Simulation summary

formula	space group	theory	result
chalcopyrite GaAlN2	-	PBEsol	lowest optical-branch frequency at the BZ center (negative for an imaginary mode) 213.3 cm-1; average linear thermal expansion coefficient at room temperature 3.323 10⁻⁶/K; macroscopic Grüneisen parameter at room temperature 0.774; heat capacity Cp at room temperature 66.24 J/(mol K); S at 298.15 K 53.92 J/(mol K)
In4Sb3As	P-43m	PBEsol	average linear thermal expansion coefficient at room temperature 5.349 10⁻⁶/K; macroscopic Grüneisen parameter at room temperature 0.598; heat capacity Cp at room temperature 193.36 J/(mol K); S at 298.15 K 346.00 J/(mol K)